Computed values

- SrRh6Sb4 (strontium rhodium antimonide) in P-6m2: DFT-r2SCAN electrons per atom (filled shells, Rh 4d) 8.5, band centre from the Fermi level (filled shells, Rh 4d) -2.59 eV, electrons per atom (filled shells, Sb 5s) 1.5, band centre from the Fermi level (filled shells, Sb 5s) -10.47 eV, electrons per atom (filled shells, Sb 5p) 3.3, band centre from the Fermi level (filled shells, Sb 5p) -4.37 eV
- La2C2Se in C2/c: DFT-r2SCAN electrons per atom (filled shells, La 5d) 1.8, electrons per atom (filled shells, La 4f) 0.2, band centre from the Fermi level (filled shells, La 4f) -2.30 eV, electrons per atom (filled shells, C 2p) 3.0, electrons per atom (filled shells, Se 4p) 4.6, band centre from the Fermi level (filled shells, Se 4p) -3.39 eV
- Pt2InAl in P63/mmc: DFT-r2SCAN electrons per atom (filled shells, Al 3p) 2.0, band centre from the Fermi level (filled shells, Al 3p) -4.58 eV
- K2ScUSe4 (potassium scandium uranium selenide) in P2/m: r²SCAN+rVV10 electrons per atom (filled shells, Se 4p) 4.8, band centre from the Fermi level (filled shells, Se 4p) -3.69 eV